First-principles data

* LuNbTe2 (P-3m1): DFT (PBE) volume of the conventional unit cell 96.67 Å³, number of atoms in the cell 4
* MgAgZnSn (No. 216): SevenNet-l3i5 (machine-learned potential) unit cell volume 325.0 Å³, number of formula units Z 4
* Rh2Co4AlGa5 (No. 139): r2SCAN+rVV10 volume of the conventional unit cell (24 atoms) 291.2 Å³
* Pb7SnS8 (Fm-3m): r2SCAN meta-GGA conventional cell volume 1690 Å³, number of formula units Z 4
* TaTe4 (tantalum tetratelluride) (No. 124): DFT (PBEsol) conventional cell volume (Z = 2) 293.9 Å³, volume per atom 29.39 Å³
* ZrMoSe4 (No. 187): DFT-LDA unit cell volume 127.8 Å³, number of formula units Z 1
* SbSO (No. 139): r2SCAN meta-GGA unit cell volume (Z = 4) 209.7 Å³, volume per atom 17.47 Å³
* Co2NiSi3 (No. 164): r2SCAN meta-GGA conventional cell volume (Z = 1) 62.97 Å³
* OsC2O2I3 (No. 8): r2SCAN+rVV10 cell volume V (32 atoms) 910.7 Å³
* fluorite-type cobalt disilicide (No. 225): DFT-LDA volume of the unit cell (12 atoms) 147.8 Å³
* Sr2MgZnN (No. 123): DFT (PBEsol) volume of the unit cell 116.7 Å³, number of formula units Z 1
* CsMnBi (P4/nmm): LAK unit cell volume (Z = 2) 232.9 Å³